Simulation summary

Compound  Space group  Method  Product of λ and the phonons' mean square energy in r2SCAN, with any correction for spin-orbit coupling [meV²]  Logarithmic mean energy of the phonons that couple in r2SCAN, with any correction for spin-orbit coupling [meV]
Ti₃SiO  Cmcm  r2SCAN meta-GGA  327  29.6